Task: estimate the DFT (PBEsol) result for monoclinic InHf4N (space group P2/m, No. 10).
Answer: unit cell volume (12 atoms) 219.6 Å³ and volume per atom 18.30 Å³